DFT results

InGaAlN3 (P3m1, No. 156) by r²SCAN -> volume of the conventional unit cell 74.53 Å³, number of formula units Z 1, volume per atom 12.42 Å³
NaLu2NbO6 (P21/c) by MACE-MPA-0 (machine-learned potential) -> conventional cell volume (20 atoms) 260.8 Å³